DFT results

* silver rhenium bromide (AgReBr6) (R-3): HSE06 hybrid DFT theoretical single-spin-channel band gap 1.87 eV
* Ti3TaS8 (R-3m): r2SCAN+rVV10 C11 159 GPa, C12 33.1 GPa, C13 10.8 GPa, C33 41.8 GPa, C44 5.6 GPa, C14 0.8 GPa
* TaCl4 (C2/m): r2SCAN+rVV10 root-mean-square displacement of tantalum atoms along a at 298 K 0.125 angstrom, rms displacement of Ta along the b axis at 298 K 0.092 angstrom, root mean square atomic displacement (Ta, ∥ c, 298 K) 0.144 angstrom, root-mean-square displacement of chlorine atoms along a at 298 K 0.155 angstrom, rms displacement of Cl along the b axis at 298 K 0.121 angstrom, root mean square atomic displacement (Cl, ∥ c, 298 K) 0.163 angstrom
* Cs2Y2PaSe6 (C2/m): r2SCAN+rVV10 mean on-site force constant Φ_ii of Cs 29 N/m, mean on-site force constant Φ_ii of Y 121 N/m, mean on-site force constant Φ_ii of Pa 184 N/m, mean on-site force constant Φ_ii of Se 88 N/m